First-principles data

| crystal | symmetry | case | method | meta-GGA (r2SCAN) adsorption energy for *F [eV] |
|---|---|---|---|---|
| B11 TiAu | P4/nmm | (001) surface, slab: large | r²SCAN | -1.03 |